Mg₄VRh₅ (space group P4/mmm, no. 123); DFT-r2SCAN; L* 79; a* value -1; colour coordinate b* 2; chroma C* 2
YZr₂B₆ (space group P6/mmm, no. 191); DFT-r2SCAN; L* 74; a* value -4; colour coordinate b* 2; chroma C* 5
Cu4Zn (space group I4/m); DFT-r2SCAN; L* 89; a* value 7; colour coordinate b* 17; chroma C* 18
β1-V₂H; DFT-r2SCAN; L* 79; a* value -1; colour coordinate b* 0.00; chroma C* 1
Mg2Zn3 (space group Fdd2); DFT-r2SCAN; L* 94; a* value 0.00; colour coordinate b* 1; chroma C* 1
Y₂Pd₅Pt (space group Pbam, no. 55); DFT-r2SCAN; L* 77; a* value -2; colour coordinate b* -8; chroma C* 8
CoSn-type RhPb; DFT-r2SCAN; L* 81; a* value -2; colour coordinate b* 10; chroma C* 10
LaNi₃Al₂ (space group P6/mmm, no. 191); DFT-r2SCAN; L* 73; a* value 10; colour coordinate b* 0.00; chroma C* 10
La₂Pd₄GaAl₃ (space group P4̄m2, no. 115); DFT-r2SCAN; L* 82; a* value -1; colour coordinate b* 11; chroma C* 11
Th₇Rh₃ (space group P6₃mc, no. 186); DFT-r2SCAN; L* 86; a* value 0.00; colour coordinate b* 7; chroma C* 7
Ta5Nb5Rh2 (space group C2/m); DFT-r2SCAN; L* 84; a* value 0.00; colour coordinate b* 5; chroma C* 5
Sc₄CSb₂N (space group P3̄m1, no. 164); DFT-r2SCAN; L* 77; a* value 4; colour coordinate b* 6; chroma C* 7
LaY2Ni3In3 (space group Amm2); DFT-r2SCAN; L* 79; a* value 1; colour coordinate b* 4; chroma C* 4
SrRhAuGa₂ (space group P4/nmm, no. 129); DFT-r2SCAN; L* 84; a* value -4; colour coordinate b* 8; chroma C* 9
NdPdP (space group P6₃/mmc, no. 194); DFT-r2SCAN; L* 73; a* value -1; colour coordinate b* 13; chroma C* 13
TaNbSi2As2 (space group P4mm); DFT-r2SCAN; L* 75; a* value 1; colour coordinate b* -4; chroma C* 5
BaBiAs (space group C2/m, no. 12); r2SCAN+rVV10; L* 69; a* value -2; colour coordinate b* 4; chroma C* 4
CaPd3Au (space group Imma); DFT-r2SCAN; L* 80; a* value -2; colour coordinate b* 5; chroma C* 5
Hf3NbSn2C2 (space group P3m1); DFT-r2SCAN; L* 74; a* value 1; colour coordinate b* 0.00; chroma C* 1
Y₄In₂CN (space group P3̄m1, no. 164); DFT-r2SCAN; L* 73; a* value 2; colour coordinate b* 6; chroma C* 7
Rh₅CuZn₂B₂ (space group P4/mbm, no. 127); DFT-r2SCAN; L* 77; a* value 1; colour coordinate b* 3; chroma C* 3
Ag₅Te₂Se₂ (space group C2/m, no. 12); r2SCAN+rVV10; L* 65; a* value -3; colour coordinate b* -4; chroma C* 5
LaPd₂Ge₂ (space group I4/mmm, no. 139); DFT-r2SCAN; L* 71; a* value -3; colour coordinate b* 7; chroma C* 8
Sc₂SiSe (space group Cmcm, no. 63); DFT-r2SCAN; L* 68; a* value 4; colour coordinate b* 3; chroma C* 5
Zr2AsTe2 (space group R-3m); r2SCAN+rVV10; L* 68; a* value 3; colour coordinate b* -2; chroma C* 3
GdCu₂Ge₂ (space group I4/mmm, no. 139); DFT-r2SCAN; L* 76; a* value 1; colour coordinate b* 2; chroma C* 2
PdAu₈Zn₂ (space group C2/m, no. 12); DFT-r2SCAN; L* 84; a* value 2; colour coordinate b* 11; chroma C* 11
La₃RhPd₂ (space group Cmmm, no. 65); DFT-r2SCAN; L* 79; a* value -4; colour coordinate b* 4; chroma C* 6
AcOs2Si2 (space group I4/mmm); DFT-r2SCAN; L* 68; a* value -3; colour coordinate b* -2; chroma C* 3
ScZrRu (space group C2/m); DFT-r2SCAN; L* 78; a* value 1; colour coordinate b* 0.00; chroma C* 1
BaPd4In6 (space group I-42m); DFT-r2SCAN; L* 82; a* value 0.00; colour coordinate b* 2; chroma C* 2
Fe₆ZnInN₂ (space group R3̄m, no. 166); DFT-r2SCAN; L* 72; a* value -2; colour coordinate b* 1; chroma C* 2